compound & space group & method & result \\
\hline
K2Pb5Cl12 & C2/m & r²SCAN+rVV10 & electrons per atom (filled shells, K 3p) 6.0; band centre from the valence band top (filled shells, K 3p) -11.54 eV; electrons per atom (filled shells, Pb 6s) 2.0; band centre from the valence band top (filled shells, Pb 6s) -6.14 eV; electrons per atom (filled shells, Pb 6p) 1.2; electrons per atom (filled shells, Cl 3p) 5.5 \\
MgRuSi & I4mm & r²SCAN & electrons per atom (filled shells, Ru 4d) 7.8; band centre from the Fermi level (filled shells, Ru 4d) -3.07 eV; electrons per atom (filled shells, Si 3p) 3.0; band centre from the Fermi level (filled shells, Si 3p) -4.23 eV \\
monoclinic C11H11BrN2O2 & P2_1 & r²SCAN+rVV10 & electrons per atom (filled shells, N 2p) 2.6; band centre from the valence band top (filled shells, N 2p) -7.14 eV; electrons per atom (filled shells, Br 4p) 5.1; band centre from the valence band top (filled shells, Br 4p) -2.64 eV \\
orthorhombic strontium aluminate & Pnma & r²SCAN & electrons per atom (filled shells, Al 3p) 0.7; band centre from the valence band top (filled shells, Al 3p) -3.39 eV; electrons per atom (filled shells, O 2p) 5.2; band centre from the valence band top (filled shells, O 2p) -2.26 eV \\